Calculated properties

a-Ta2O5–Nb2O5–TeO2 (13.4 mol% Ta2O5, 2.9 mol% Nb2O5, 83.7 mol% TeO2) | r2SCAN with HSE06's shift (remark: a learned potential made the glass) | computed E_g (Tauc): 3.49 eV | n (λ = 633 nm): 2.189
amorphous Si65Al13Y13B9 oxide | r2SCAN with HSE06's shift (remark: a learned potential made the glass) | computed E_g (Tauc): 6.712 eV | n (λ = 633 nm): 1.561
a-In20Ge19Te61 (at.%) | r2SCAN with HSE06's shift (remark: a learned potential made the glass; this method failed a lab check: Tauc gap, between like materials) | computed E_g (Tauc): 0.565 eV
a-As23Te16Se61 (at.%) | r2SCAN with HSE06's shift (remark: a learned potential made the glass; this method failed a lab check: Tauc gap, between like materials) | computed E_g (Tauc): 1.251 eV
amorphous Ge56Ti44 oxide | r2SCAN with HSE06's shift (remark: a learned potential made the glass) | computed E_g (Tauc): 4.585 eV | n (λ = 633 nm): 1.928
a-Al2O3–HfO2–SiO2 (36.1 mol% Al2O3, 49 mol% HfO2, 15 mol% SiO2) | r2SCAN with HSE06's shift (remark: a learned potential made the glass) | computed E_g (Tauc): 5.941 eV | n (λ = 633 nm): 1.822
a-Ge46Te28Se26 (at.%) | r2SCAN with HSE06's shift (remark: a learned potential made the glass; this method failed a lab check: Tauc gap, between like materials) | computed E_g (Tauc): 0.602 eV
amorphous Ge39As31Te30 | r2SCAN with HSE06's shift (remark: a learned potential made the glass; this method failed a lab check: Tauc gap, between like materials) | computed E_g (Tauc): 0.382 eV
a-Al2O3-B2O3-Y2O3 (molar ratio 56:22:22) | r2SCAN with HSE06's shift (remark: a learned potential made the glass) | computed E_g (Tauc): 6.098 eV | n (λ = 633 nm): 1.727
a-Si0.84Sr0.16O0.62N0.82 | r2SCAN with HSE06's shift (remark: a learned potential made the glass) | computed E_g (Tauc): 4.824 eV | n (λ = 633 nm): 1.830
a-Al2O3–B2O3–CaO (74.8 mol% Al2O3, 12.1 mol% B2O3, 13.1 mol% CaO) | r2SCAN with HSE06's shift (remark: a learned potential made the glass) | computed E_g (Tauc): 5.850 eV | n (λ = 633 nm): 1.657